DFT results

* SiI₄ (silicon tetraiodide) (space group #205): r2SCAN+rVV10 ΔEf -0.40 eV atom⁻¹; vs experimental value: formation enthalpy -189.5 kJ/mol (298 K)
* V₃O₄ (space group #227): r²SCAN ρ 4.83 g/cm3, energy above the convex hull of competing phases 3 meV/atom, cohesive energy Ec 6.18 eV atom⁻¹